tetragonal VAgGa [P4/nmm, #129] was studied in DFT (r2SCAN), where its average Bader charge of V equals 0.44 e, its average Bader charge of Ag equals -0.20 e and its average Bader charge of Ga equals -0.24 e.